DFT results

## CuZr (Pm-3m), -2% biaxial strain in the (111) plane
PET-OMat-S (machine-learned potential) results
strain energy: 7.884 meV/atom
avg. in-plane stress (+ = tension): -3.609 GPa